DFT results

compound & space group & method & result \\
\hline
Pd5CoSi2 & P2_1/m & r2SCAN meta-GGA & volume of the unit cell (16 atoms) 226.6 Å³ \\
SnGeO2 & P4mm & rev-vdW-DF2 & volume of the unit cell (4 atoms) 64.05 Å³; volume per atom 16.01 Å³ \\
GaAlSe4 & P1 & HSE06+D3(BJ) & volume of the unit cell 145.5 Å³; number of formula units Z 1 \\
Al2O3 & Pnnm & r2SCAN meta-GGA & volume of the unit cell 133.3 Å³; number of atoms in the cell 10 \\